Simulation summary

Ir on 3C-SiC(110)
functional: r2SCAN
interface energy: 1.48 J/m²

Ti₂MnRh₂CuAl₂ (space group P4̄m2)
functional: r2SCAN
electrons per atom (filled shells, Cu 3d): 9.7
band centre from the Fermi level (filled shells, Cu 3d): -3.69 eV
electrons per atom (filled shells, Al 3p): 2.5
band centre from the Fermi level (filled shells, Al 3p): -3.39 eV

V₄GaPb (space group P4/mmm)
functional: PBEsol
density of states within about 0.4 eV of the Fermi level: 0.774 states/eV per atom

MgCdZnO₃ (space group P2₁/m)
functional: PBEsol
remark: doubtful
static dielectric constant: 23.1

LiO₂ (space group P2₁/c)
functional: HSE06
sizes of the largest moments within atomic spheres (O): 0.34 μB

YInSeS (space group P6̄m2)
functional: r2SCAN+rVV10
shear modulus: 25.0 GPa
Young's modulus: 63.3 GPa
Poisson ratio: 0.27
density: 4.92 g/cm³
hydrostatic bulk modulus: 45.5 GPa
universal anisotropy index: 0.04

C12H8O4 (space group P-1)
functional: r2SCAN+rVV10
gap slope with pressure: -139 meV/GPa
theoretical gap slope with log volume: 2.07 eV
theoretical least direct gap slope with log volume: 1.08 eV
hydrostatic bulk modulus: 14.9 GPa

Sc₄RhAgAu₂ (space group R3̄m)
functional: r2SCAN
electrons per atom (filled shells, Au 5d): 9.6
band centre from the Fermi level (filled shells, Au 5d): -5.37 eV

Y₄Ni₃Pt (space group Pm)
functional: r2SCAN
mean Bader basin volume (Y): 16.5 Å³
mean Bader basin volume (Ni): 23.2 Å³
mean Bader basin volume (Pt): 29.7 Å³

Sc₃TiRu₄ (space group P4/mmm)
functional: r2SCAN
volume: 15.8 Å³ per atom

rock-salt CaSe (space group Fm-3m)
functional: r2SCAN+rVV10
mean phonon frequency (Ca): 179 cm-1
mean phonon frequency (Se): 131 cm-1

Cr₂AsTe₆ (space group P3̄1m)
functional: r2SCAN+rVV10
electrons per atom (filled shells, Te 5s): 1.9
band centre from the Fermi level (filled shells, Te 5s): -11.15 eV
electrons per atom (filled shells, Te 5p): 4.2
band centre from the Fermi level (filled shells, Te 5p): -2.83 eV

TiO₂(B) (space group C2/m)
functional: r2SCAN
mean phonon frequency (Ti): 322 cm-1
mean phonon frequency (O): 431 cm-1

calcite (CaCO₃)
functional: DD-RSH-CAM
theoretical excess of the least direct gap over the band gap by DD-RSH-CAM: 0.30 eV

cubic Ta₃Al₂C(100)/monoclinic LaNbO₄(110) interface
functional: r2SCAN+rVV10 with HSE06 band edges
remark: this method failed a lab check: a barrier's change between two metals on one substrate
electron barrier: 0.94 eV
hole barrier: 4.33 eV

Ca₃LaPt₈ (space group R3m)
functional: r2SCAN
states at the Fermi level per eV per atom of its element (Ca 3d): 0.36
states at the Fermi level per eV per atom of its element (La 5d): 0.95
states at the Fermi level per eV per atom of its element (La 4f): 0.098
states at the Fermi level per eV per atom of its element (Pt 5d): 0.62

Sr₄Ta₂O₉ (space group Pbcn)
functional: r2SCAN
nearest neighbours (Ta–O): 1.89 Å
nearest neighbours (Sr–O): 2.35 Å

NbMn₂Pd₈ (space group C2/m)
functional: r2SCAN
nearest neighbours (Mn–Pd): 2.68 Å
nearest neighbours (Nb–Pd): 2.73 Å
nearest neighbours (Pd–Pd): 2.75 Å

La₆As₂P₃Te (space group C2/m)
functional: r2SCAN+rVV10
band centre from the Fermi level (filled shells, Te 5p): -3.49 eV

RbBiS₂ (space group R3̄m)
functional: r2SCAN+rVV10
remark: without LO-TO splitting
highest zone-center phonon: 257 cm⁻¹

Ag₂CuSbS₄ (space group I4̄2m), hole transport
functional: r2SCAN + SOC
remark: The undoped crystal's own electrons and holes change the coefficient by 10 μV/K or more up to 10¹⁹ per cm³ at 300 K, up to 10²⁰ at 600 K and up to 10²⁰ at 900 K, and the second set's often at heavier doping and lower temperature too. Those values, of which some even have their sign reversed, hang on the gap, and on giving electrons and holes the same relaxation time. r2SCAN usually makes a gap too narrow. HSE06 gives these bands a gap of 0.68 eV
Seebeck coefficient at 300 K (doping 1e+18 per cm³): -23 μV/K
Seebeck coefficient at 300 K (doping 1e+19 per cm³): 223 μV/K
Seebeck coefficient at 300 K (doping 1e+20 per cm³): 168 μV/K
Seebeck coefficient at 300 K (doping 1e+21 per cm³): 74 μV/K

film of ZrIr₃ on Ge(100)
functional: r2SCAN with HSE06 band edges
remark: this method failed its lab check
electron barrier: 0.49 eV
hole barrier: 0.16 eV

film of Au₂Bi on Si(111)
functional: r2SCAN with HSE06 band edges
remark: this method failed its lab check
electron barrier: 0.81 eV
hole barrier: 0.31 eV

hexagonal SrPd₅(0001) deposited on rhombohedral NaLuS₂(101̄4)
functional: r2SCAN+rVV10
remark: this method failed a lab check: work of separation
work of separation: 1.57 J/m²